Crystal & Space group & System & Method & Remark & Result & experiment \\
\hline
wurtzite beryllia & P6$_3$mc & substitutional Cu impurity at the Be site & r²SCAN with HSE06 band edges & - & ZPL position for electron capture by a center of charge 0 5.42 eV; d$_{FC}$ (electron capture, initial charge state 0) 1.10 eV; ⟨ħω⟩ (e⁻ capture, initial q = 0) 108 meV; lower-bound estimate of the Huang–Rhys parameter S for electron trapping in charge state 0 10.2; classical electron capture barrier ΔE$_b$ (initial charge 0) 4.28 eV; peak photon energy emitted if electron capture by the 0 charge state is radiative 4.33 eV & - \\
AlMo & Pmma & - & HSE06 & without LO-TO splitting & ω$_{max}$(Γ) 372 cm^-1 & - \\
YSc2N3 & P-3m1 & interstitial Sc, in the growth that favours it most & r²SCAN with HSE06 band edges & further charges may be stable & formation energy (charge +1, Fermi level at VBM) 3.96 eV; formation energy (charge 0, Fermi level at VBM) 4.87 eV & - \\
LiIO3 & P63 & - & r2SCAN & - & refractive index n$_⊥$ for polarisation normal to c 1.897; index of refraction for c-polarized light 1.766 & refractive index 1.88 (single crystal, at 694 nm, in the basal plane, 293 K), refractive index 1.7826 (at 404.7 nm, along c, 298 K) \\
PtAcRbO$_3$ & C2/m & - & HSE06 & - & calculated E$_{gap}$ 2.0 eV & - \\
molybdenum borocarbide & Cmcm & - & r2SCAN & Its bands change steeply within kT of the Fermi level, as in a semimetal, so the values depend strongly on where the functional puts the bands' edges & ħω_ph at 50% of cumulative ρ(77 K) 9.2 meV & - \\
LiCaP3O9 & P-1 & - & r2SCAN & - & Frohlich constant for electrons 2.58; E$_b$ (electron polaron) 190 meV; polaron-renormalized electron effective mass 0.92 m₀; dimensionless Fröhlich hole–phonon coupling constant 9.95; mean polar LO phonon energy 71 meV & - \\
YSe$_3$ & Cmcm & - & r²SCAN+rVV10 & - & average Bader charge of Y 1.91 e; average Bader charge of Se -0.64 e & - \\
CeCa$_3$Na$_2$Se$_6$ & C2/m & - & r²SCAN+rVV10 & - & electron occupation of the 5d subshell per cerium atom 2.1; electron occupation of the 4f subshell per cerium atom 1.0; occupied Ce 4f band centre relative to the VBM -0.62 eV; electron occupation of the 4p subshell per selenium atom 5.1; occupied Se 4p band centre relative to the VBM -1.24 eV & - \\
Ru$_2$FeW$_3$C & Fd$\bar{3}$m & - & r2SCAN & - & ρ 14.91 g/cm³; atomization energy per atom 6.91 eV atom⁻¹; density of states at the Fermi energy 0.681 per eV per atom & - \\
V$_{10}$Si$_6$C & P$\bar{3}$1m & - & r2SCAN & - & average Bader charge of V 0.93 e; average Bader charge of Si -1.25 e; average Bader charge of C -1.76 e & - \\
AlPd$_2$Sr$_2$ & C2/c & - & r2SCAN & - & reflectance at 450 nm 49 %; reflectance at 550 nm 63 %; reflectance at 633 nm 65 %; reflectance at 650 nm 65 % & - \\
PaPuO4 & R-3m & - & r²SCAN+U & - & E$_f$ -4.0 eV atom⁻¹ & - \\
PdNiF$_6$ & R$\bar{3}$ & neutral F monovacancy, F-rich & r²SCAN+U & - & ΔM$_{tot}$ -1 μ_B & - \\
Al$_2$GeTe & I$\bar{4}$2d & - & r2SCAN & - & cell volume per atom 27 Å3/atom & - \\
SnCo$_4$Zr & F$\bar{4}$3m & double counting: fixed, kelvin: 600 & r²SCAN+DMFT at 600 K with a fixed double counting, paramagnetic & - & DMFT gap in the paramagnetic phase 0.0 eV; DMFT mass enhancement 1.50; Sommerfeld coefficient γ per formula unit from DMFT 20.0 mJ/(mol K²); largest long-time local moment (z component, paramagnetic DMFT) 0.30 μ_B; max. local √⟨m_z²⟩ (DMFT) 1.45 μ_B & - \\
AuCu$_2$F$_6$ & C2/c & - & r2SCAN & - & net magnetization 0.0 μB/atom & - \\
In$_2$Rh$_2$Zr & P$\bar{3}$m1 & - & r2SCAN & - & Re(ε) at 633 nm 1.2; imaginary part of the dielectric function at 633 nm 16 & - \\
(001) Sc$_8$Te$_3$ surface & C2/m & outermost layer a half layer of Te, subsurface 2 Sc and, on the other side, outermost layer a half layer of Te, subsurface Sc and ScTe & r2SCAN & - & surface energy averaged over both terminations 0.96 J/m2; mean direction-averaged surface stress (tensile positive) 0.5 N/m & - \\
Sn$_{12}$YSr$_3$ & P4/mmm & - & r2SCAN & - & average volume of strontium atoms by Bader partitioning 18.7 Å³; average volume of yttrium atoms by Bader partitioning 17.5 Å³; average volume of tin atoms by Bader partitioning 30.9 Å³ & - \\
spinel MnCr2S4 & Fd-3m & - & r2SCAN & - & electron occupation of the 3d subshell per manganese atom 5.3; occupied Mn 3d band centre relative to the VBM -2.58 eV; electron occupation of the 3d subshell per chromium atom 4.7; occupied Cr 3d band centre relative to the VBM -2.01 eV; electron occupation of the 3p subshell per sulfur atom 4.8; occupied S 3p band centre relative to the VBM -2.94 eV & - \\
TaTiCu$_6$S$_8$ & P$\bar{4}$m2 & - & r2SCAN & - & E$_F$-referenced center of mass of the occupied S 3p partial DOS -3.27 eV & - \\
film of PtSe$_2$(0001) (P$\bar{3}$m1) on MgV$_2$O$_6$(001) (C2/m) & - & - & r²SCAN+rVV10 & this method failed a lab check: work of separation & ideal work of separation (W$_{sep}$) 0.34 J/m2 & - \\
ZnCuLaSi$_2$ & I$\bar{4}$m2 & - & r2SCAN & - & absolute value of eQV_zz/h at the copper nucleus 10.4 MHz; highest ν$_{NQR}$(Cu) 5.22 MHz; zinc electric field gradient (V$_{zz}$) -2.83 ×10²¹ V/m²; EFG asymmetry parameter η at the Zn site 0.00; absolute value of eQV_zz/h at the zinc nucleus 8.36 MHz; highest ν$_{NQR}$(Zn) 2.51 MHz & - \\